| Crystal | Symmetry | Theory | Remark | Magnetic moment [μB/formula unit] |
|---|---|---|---|---|
| V₂CdMg₃F₁₂ | Cmm2 | r²SCAN+U | the magnetic order is undecided | 6.00 |
| MnAl | P4/nmm | r2SCAN | - | 0.00 |
| Cu₄SiS₄ | P4̄3m | r²SCAN+rVV10 | - | 0.00 |
| IrFe₇ | I4/mmm | r2SCAN | - | 20.08 |